Calculated properties

As1 Ge1 Se1 in C2/m
functional: r2SCAN+D3(BJ)
As–neighbour distance averaged over the 3 closest atoms: 2.477 Å